According to DFT (r2SCAN), Mg₃Na₄Te in P321 has an average volume per atom of 34.3 Å³ per atom. At the r2SCAN+rVV10 level, NaAlGeO4 in P2/m shows a compression modulus of 93 GPa.